Simulation summary

At the r²SCAN level, tetragonal Al₅As₄Sb in I4̄m2, tetragonal (under uniaxial strain of +1% in the [001] direction) shows a lowest optical phonon at the zone centre (negative if imaginary) of 64.92 cm⁻¹, a mean lattice thermal conductivity at 300 K of 47.75 W/(m K), a lattice thermal conductivity across the c axis at 300 K of 56.68 W/(m K) and a mean lattice thermal conductivity at 300 K with a single isotope of each element of 48.29 W/(m K).
According to r²SCAN, trigonal CaMg₂P₂O₈ in P3̄, trigonal has a lowest optical phonon at the zone centre (negative if imaginary) of 93.42 cm⁻¹, a mean lattice thermal conductivity at 300 K of 3.236 W/(m K), a lattice thermal conductivity across the c axis at 300 K of 3.320 W/(m K), a lattice thermal conductivity along the c axis at 300 K of 3.069 W/(m K) and a mean lattice thermal conductivity at 300 K with a single isotope of each element of 3.246 W/(m K).
According to GFN1-xTB (tight binding), orthorhombic HfSi₃C₄ in Amm2, orthorhombic has a lowest optical phonon at the zone centre (negative if imaginary) of 104.7 cm⁻¹.
At the HSE level, rhombohedral NaLi₂MoF₆ in R3̄, rhombohedral (under uniaxial strain of +3% in the [0001] direction) shows a lowest optical phonon at the zone centre (negative if imaginary) of 98.30 cm⁻¹.
According to GGA-PBEsol, Ag6In in C2/m has a lowest optical phonon at the zone centre (negative if imaginary) of 72.17 cm⁻¹.
According to SevenNet-0 (machine-learned potential), Zr6AlO in R-3 has a lowest optical phonon at the zone centre (negative if imaginary) of -144.8 cm⁻¹.
According to GGA-PBEsol, orthorhombic CrB₄ in Immm, orthorhombic (+1.6% (001) biaxial strain) has a lowest optical phonon at the zone centre (negative if imaginary) of 364.0 cm⁻¹.
According to GGA-PBEsol, monoclinic GeSe₂O₆ in P2₁/c, monoclinic (-0.5% (100) biaxial strain) has a lowest optical phonon at the zone centre (negative if imaginary) of 77.53 cm⁻¹, a mean electronic relative permittivity of 3.693 and a long-wavelength refractive index (mean over directions) of 1.922.
At the r²SCAN level, cubic MgSnF₆ in Fm3̄m, cubic shows a lowest optical phonon at the zone centre (negative if imaginary) of -49.97 cm⁻¹, a mean electronic relative permittivity of 1.881, a long-wavelength refractive index (mean over directions) of 1.371 and a birefringence (extraordinary less ordinary index) of 0.000.
According to HSE, cubic RbTaF₆ in Fm3̄m, cubic has a lowest optical phonon at the zone centre (negative if imaginary) of 21.31 cm⁻¹.
According to r²SCAN, tetragonal MgCdHg₂Se₄ in I4̄2m, tetragonal (under uniaxial strain of +1.6% in the [100] direction) has a lowest optical phonon at the zone centre (negative if imaginary) of 21.70 cm⁻¹.
At the GGA-PBEsol level, tetragonal Ca₂AuIn in P4/mmm, tetragonal shows a lowest optical phonon at the zone centre (negative if imaginary) of 66.81 cm⁻¹.
At the r²SCAN level, W in Pm-3n (-1.2% biaxial strain in the (110) plane) shows a lowest optical phonon at the zone centre (negative if imaginary) of 101.5 cm⁻¹.
At the HSE level, epsilon-In₂S₃ (-3% (112̄0) biaxial strain) shows a lowest optical phonon at the zone centre (negative if imaginary) of 62.98 cm⁻¹.
According to HSE, orthorhombic Ca₃YLu₂Ir₆ in Cmmm, orthorhombic has a lowest optical phonon at the zone centre (negative if imaginary) of 67.21 cm⁻¹.
According to GGA-PBEsol, trigonal Pb₆SSe₄Te in P3m1, trigonal has a lowest optical phonon at the zone centre (negative if imaginary) of 27.51 cm⁻¹ and a lattice thermal conductivity across the c axis at 300 K of 1.233 W/(m K).